[a dielectric-dependent hybrid + SOC] junction between CaSnO3 and SrGe0.5Ti0.5O3, pseudomorphic on SrTiO3(001) (remark: this method failed a lab check: barrier for electrons): band offset CBM(SrTi0.5Ge0.5O3) − CBM(CaSnO3) = 0.236 eV
[r²SCAN+U] monoclinic lithium vanadium oxide (Li2V6O13) (C2/m): real part of the dielectric function at 633 nm = 5.5, ε2 at 633 nm = 2.0
[r²SCAN] orthorhombic Ti-Rh compound Ti3Rh5 (Cmmm): ωp = 3.56 eV, vF,rms = 3.68 ×10⁵ m/s, λ × ρ0 = 15.6 ×10⁻¹⁶ Ω m², minimum plasma energy ħω_p = 3.32 eV, ωp,max = 3.88 eV, product of resistivity and electron mean free path along the most favourable axis = 12.9 ×10⁻¹⁶ Ω m²
[HSE06] tetragonal Ba-Zn-In compound BaZnIn3 (I-4m2): calculated VBM–CBM gap = 0.0 eV